{"compound": "KCa4(BO3)3", "space_group": "Ama2, No. 40", "system": "Be(B) center, site 4b at 0.25 0.33 0.82", "method": "r2SCAN with HSE06 band edges", "number of unpaired electrons in the +1 charge state": 0.00, "number of unpaired electrons in the 0 charge state": 1, "number of unpaired electrons in the -1 charge state": 0.00}
{"compound": "CaSnF6", "space_group": "Fm-3m", "system": "F vacancy", "method": "r2SCAN with HSE06 band edges", "number of unpaired electrons in the +1 charge state": 0.00, "number of unpaired electrons in the 0 charge state": 1, "number of unpaired electrons in the -1 charge state": 0.00}